Sr₂Ag₄SnBi₃ (space group P-4m2) was studied in r2SCAN+rVV10, where its Ag 4d orbital occupancy per atom equals 9.8, its EF-referenced center of mass of the occupied Ag 4d partial DOS equals -4.97 eV, its Sn 5s orbital occupancy per atom equals 1.7, its EF-referenced center of mass of the occupied Sn 5s partial DOS equals -6.97 eV, its Sn 5p orbital occupancy per atom equals 3.0 and its EF-referenced center of mass of the occupied Sn 5p partial DOS equals -2.62 eV.
Within DFT (r2SCAN), AgMoO₂(PO₄) (space group P2₁/c) is found to have an Ag 4d orbital occupancy per atom of 9.9, a centroid of the occupied Ag 4d PDOS (E_VBM = 0) of -1.09 eV, a Mo 4d orbital occupancy per atom of 3.4, a centroid of the occupied Mo 4d PDOS (E_VBM = 0) of -4.89 eV, a P 3p orbital occupancy per atom of 1.0 and a centroid of the occupied P 3p PDOS (E_VBM = 0) of -5.84 eV.
Within DFT (r2SCAN), CaLaPd₄ (space group F-43m) is found to have a La 5d orbital occupancy per atom of 2.3, an EF-referenced center of mass of the occupied La 5d partial DOS of -2.58 eV, a La 4f orbital occupancy per atom of 0.2, an EF-referenced center of mass of the occupied La 4f partial DOS of -2.36 eV, a Pd 4d orbital occupancy per atom of 9.4 and an EF-referenced center of mass of the occupied Pd 4d partial DOS of -2.90 eV.
tetragonal terbium orthophosphate was studied in DFT (r2SCAN), where its Tb 5d orbital occupancy per atom equals 1.2, its centroid of the occupied Tb 5d PDOS (E_VBM = 0) equals -3.36 eV, its P 3p orbital occupancy per atom equals 1.0, its centroid of the occupied P 3p PDOS (E_VBM = 0) equals -5.01 eV, its O 2p orbital occupancy per atom equals 5.0 and its centroid of the occupied O 2p PDOS (E_VBM = 0) equals -2.57 eV.
Pt₂Bi₃ (space group R-3c) was studied in r2SCAN+rVV10, where its Pt 5d orbital occupancy per atom equals 9.0, its EF-referenced center of mass of the occupied Pt 5d partial DOS equals -3.51 eV, its Bi 6s orbital occupancy per atom equals 1.9, its EF-referenced center of mass of the occupied Bi 6s partial DOS equals -11.12 eV, its Bi 6p orbital occupancy per atom equals 3.1 and its EF-referenced center of mass of the occupied Bi 6p partial DOS equals -3.33 eV.
FGT (space group P6₃/mmc) was studied in r2SCAN+rVV10, where its Te 5s orbital occupancy per atom equals 1.9, its EF-referenced center of mass of the occupied Te 5s partial DOS equals -11.44 eV, its Te 5p orbital occupancy per atom equals 4.4 and its EF-referenced center of mass of the occupied Te 5p partial DOS equals -3.08 eV.
Within DFT (r2SCAN), CoAl₅ (space group Pmma) is found to have a Co 3d orbital occupancy per atom of 8.1, an EF-referenced center of mass of the occupied Co 3d partial DOS of -2.06 eV, an Al 3p orbital occupancy per atom of 2.1 and an EF-referenced center of mass of the occupied Al 3p partial DOS of -4.12 eV.
Within DFT (r2SCAN), KNb₄O₆ (space group P4/mmm) is found to have a K 3p orbital occupancy per atom of 6.0, an EF-referenced center of mass of the occupied K 3p partial DOS of -13.95 eV, a Nb 4d orbital occupancy per atom of 3.3, an EF-referenced center of mass of the occupied Nb 4d partial DOS of -3.68 eV, an O 2p orbital occupancy per atom of 4.9 and an EF-referenced center of mass of the occupied O 2p partial DOS of -5.49 eV.
Within DFT (r2SCAN), ScPTe (space group Pnma) is found to have a Te 5p orbital occupancy per atom of 4.5 and an EF-referenced center of mass of the occupied Te 5p partial DOS of -3.20 eV.
MnIr₂Te₆ (space group C2/m) was studied in DFT (r2SCAN), where its Te 5p orbital occupancy per atom equals 4.2 and its EF-referenced center of mass of the occupied Te 5p partial DOS equals -3.62 eV.
Cs₂ThBr₂Cl₄ (space group C2/m) was studied in r2SCAN+rVV10, where its Cs 5p orbital occupancy per atom equals 6.0, its centroid of the occupied Cs 5p PDOS (E_VBM = 0) equals -6.06 eV, its Th 6d orbital occupancy per atom equals 2.1, its Th 5f orbital occupancy per atom equals 0.6, its centroid of the occupied Th 5f PDOS (E_VBM = 0) equals -0.81 eV and its Br 4p orbital occupancy per atom equals 5.5.
Sc₄Sb₂AsTe (space group P2/m) was studied in DFT (r2SCAN), where its Sc 3d orbital occupancy per atom equals 1.8, its EF-referenced center of mass of the occupied Sc 3d partial DOS equals -2.78 eV, its Sb 5s orbital occupancy per atom equals 1.6, its EF-referenced center of mass of the occupied Sb 5s partial DOS equals -9.78 eV, its Sb 5p orbital occupancy per atom equals 4.0 and its EF-referenced center of mass of the occupied Sb 5p partial DOS equals -2.88 eV.
Within r2SCAN+rVV10, C₅H₉NO₆P₂S (space group P-1) is found to have an O 2p orbital occupancy per atom of 5.0, a centroid of the occupied O 2p PDOS (E_VBM = 0) of -2.96 eV, a N 2p orbital occupancy per atom of 3.5, a centroid of the occupied N 2p PDOS (E_VBM = 0) of -6.18 eV, a S 3p orbital occupancy per atom of 3.6 and a centroid of the occupied S 3p PDOS (E_VBM = 0) of -3.26 eV.
Within DFT (r2SCAN), Hf₂Ti₃Ga₄ (space group P2₁/c) is found to have a Ga 4p orbital occupancy per atom of 2.5 and an EF-referenced center of mass of the occupied Ga 4p partial DOS of -2.41 eV.
Within r2SCAN+U, Zn3Mn3(AsO4)4 (space group P21/c) is found to have an As 4p orbital occupancy per atom of 1.2, a centroid of the occupied As 4p PDOS (E_VBM = 0) of -5.86 eV, an O 2p orbital occupancy per atom of 5.1 and a centroid of the occupied O 2p PDOS (E_VBM = 0) of -3.73 eV.
Within r2SCAN+rVV10, BaLaBi₂Se₆ (space group P2₁/c) is found to have a Ba 5p orbital occupancy per atom of 6.0, a centroid of the occupied Ba 5p PDOS (E_VBM = 0) of -13.32 eV, a La 5d orbital occupancy per atom of 1.8, a La 4f orbital occupancy per atom of 0.2, a centroid of the occupied La 4f PDOS (E_VBM = 0) of -1.88 eV and a Bi 6s orbital occupancy per atom of 1.9.
Zr₃Sb₅ (space group P-4n2) was studied in DFT (r2SCAN), where its Zr 4d orbital occupancy per atom equals 3.2, its EF-referenced center of mass of the occupied Zr 4d partial DOS equals -2.45 eV, its Sb 5s orbital occupancy per atom equals 1.6, its EF-referenced center of mass of the occupied Sb 5s partial DOS equals -9.79 eV, its Sb 5p orbital occupancy per atom equals 3.4 and its EF-referenced center of mass of the occupied Sb 5p partial DOS equals -3.35 eV.
Pb2Sb2O7 (space group Fd-3m) was studied in DFT (r2SCAN), where its Pb 6s orbital occupancy per atom equals 1.9, its EF-referenced center of mass of the occupied Pb 6s partial DOS equals -6.12 eV, its Pb 6p orbital occupancy per atom equals 0.9, its EF-referenced center of mass of the occupied Pb 6p partial DOS equals -4.32 eV, its Sb 5s orbital occupancy per atom equals 0.8 and its EF-referenced center of mass of the occupied Sb 5s partial DOS equals -10.40 eV.
Within r2SCAN+rVV10, Rb3Na3CdBr8 (space group R-3m) is found to have a Rb 4p orbital occupancy per atom of 6.0, a centroid of the occupied Rb 4p PDOS (E_VBM = 0) of -9.06 eV, a Cd 4d orbital occupancy per atom of 10, a centroid of the occupied Cd 4d PDOS (E_VBM = 0) of -6.65 eV, a Br 4p orbital occupancy per atom of 5.7 and a centroid of the occupied Br 4p PDOS (E_VBM = 0) of -0.81 eV.
C₁₄H₁₂Cl₆Si₂ (space group P-1) was studied in r2SCAN+rVV10, where its Si 3p orbital occupancy per atom equals 1.9, its C 2p orbital occupancy per atom equals 3.2, its H 1s orbital occupancy per atom equals 0.7, its centroid of the occupied H 1s PDOS (E_VBM = 0) equals -5.17 eV, its Cl 3p orbital occupancy per atom equals 5.4 and its centroid of the occupied Cl 3p PDOS (E_VBM = 0) equals -3.14 eV.
Within r2SCAN+rVV10, La₆MnSb₁₅ (space group Imm2) is found to have a La 5d orbital occupancy per atom of 2.1, an EF-referenced center of mass of the occupied La 5d partial DOS of -2.39 eV, a La 4f orbital occupancy per atom of 0.2, an EF-referenced center of mass of the occupied La 4f partial DOS of -1.39 eV, a Mn 3d orbital occupancy per atom of 5.6 and an EF-referenced center of mass of the occupied Mn 3d partial DOS of -3.37 eV.
Within r2SCAN+rVV10, Sn(SCN)F (space group Pnma) is found to have a N 2p orbital occupancy per atom of 3.7, a centroid of the occupied N 2p PDOS (E_VBM = 0) of -4.29 eV, a S 3p orbital occupancy per atom of 4.2, a centroid of the occupied S 3p PDOS (E_VBM = 0) of -2.72 eV, a F 2p orbital occupancy per atom of 5.6 and a centroid of the occupied F 2p PDOS (E_VBM = 0) of -5.06 eV.
silver(II) hexafluoroantimonate (space group P-1) was studied in r2SCAN+rVV10, where its F 2p orbital occupancy per atom equals 5.6 and its centroid of the occupied F 2p PDOS (E_VBM = 0) equals -2.46 eV.
Within r2SCAN+rVV10, C₁₄H₁₆N₂OPd (space group P-1) is found to have a C 2p orbital occupancy per atom of 2.7, a centroid of the occupied C 2p PDOS (E_VBM = 0) of -5.12 eV, an O 2p orbital occupancy per atom of 4.7 and a centroid of the occupied O 2p PDOS (E_VBM = 0) of -3.14 eV.
yttrium platinum antimonide (space group F-43m) was studied in DFT (r2SCAN), where its Y 4d orbital occupancy per atom equals 2.1, its centroid of the occupied Y 4d PDOS (E_VBM = 0) equals -3.04 eV, its Pt 5d orbital occupancy per atom equals 9.0, its centroid of the occupied Pt 5d PDOS (E_VBM = 0) equals -3.83 eV, its Sb 5s orbital occupancy per atom equals 1.6 and its centroid of the occupied Sb 5s PDOS (E_VBM = 0) equals -10.19 eV.
LiMnAlO₄ (space group Imma) was studied in r2SCAN+U, where its Mn 3d orbital occupancy per atom equals 4.8, its centroid of the occupied Mn 3d PDOS (E_VBM = 0) equals -3.48 eV, its Al 3p orbital occupancy per atom equals 0.6, its centroid of the occupied Al 3p PDOS (E_VBM = 0) equals -3.49 eV, its O 2p orbital occupancy per atom equals 5.1 and its centroid of the occupied O 2p PDOS (E_VBM = 0) equals -2.32 eV.
Within DFT (r2SCAN), BaPd3Ga (space group Cm) is found to have a Ga 4p orbital occupancy per atom of 2.2 and an EF-referenced center of mass of the occupied Ga 4p partial DOS of -3.01 eV.
Within r2SCAN+rVV10, Ba₂TeSe₃ (space group Immm) is found to have a Ba 5p orbital occupancy per atom of 6.0, an EF-referenced center of mass of the occupied Ba 5p partial DOS of -13.53 eV, a Te 5s orbital occupancy per atom of 1.9, an EF-referenced center of mass of the occupied Te 5s partial DOS of -11.35 eV, a Te 5p orbital occupancy per atom of 3.8 and a Se 4p orbital occupancy per atom of 5.1.
Within r2SCAN+rVV10, SrMgSnCl6 (space group P42nm) is found to have a Sn 5s orbital occupancy per atom of 2.0, a centroid of the occupied Sn 5s PDOS (E_VBM = 0) of -4.30 eV, a Sn 5p orbital occupancy per atom of 1.3, a Cl 3p orbital occupancy per atom of 5.7 and a centroid of the occupied Cl 3p PDOS (E_VBM = 0) of -2.42 eV.
Within DFT (r2SCAN), Ni3Cu2Ga8 (space group Cmmm) is found to have a Ga 4p orbital occupancy per atom of 2.2 and an EF-referenced center of mass of the occupied Ga 4p partial DOS of -4.17 eV.
infinite-layer LaNiO₂ was studied in r2SCAN+U, where its La 5d orbital occupancy per atom equals 1.3, its EF-referenced center of mass of the occupied La 5d partial DOS equals -4.62 eV, its La 4f orbital occupancy per atom equals 0.2, its EF-referenced center of mass of the occupied La 4f partial DOS equals -3.70 eV, its Ni 3d orbital occupancy per atom equals 8.6 and its EF-referenced center of mass of the occupied Ni 3d partial DOS equals -2.63 eV.
SrLaMg₂Rh (space group P4/mmm) was studied in DFT (r2SCAN), where its La 5d orbital occupancy per atom equals 2.8, its EF-referenced center of mass of the occupied La 5d partial DOS equals -1.71 eV, its La 4f orbital occupancy per atom equals 0.2, its EF-referenced center of mass of the occupied La 4f partial DOS equals -1.66 eV, its Rh 4d orbital occupancy per atom equals 8.6 and its EF-referenced center of mass of the occupied Rh 4d partial DOS equals -2.54 eV.